DFT results

[r²SCAN+rVV10] a-B-H-N (35 at.% H and 26 at.% N, balance B, 2.630 g/cm3) (remark: a learned potential made the glass; the glass is under strong stress): Cahill-Pohl minimum thermal conductivity at 300 K = 2.1 W/(m K), Cahill-Pohl minimum thermal conductivity at high temperature = 5.4 W/(m K), longitudinal speed of sound = 13.5 km/s, transverse speed of sound = 7.75 km/s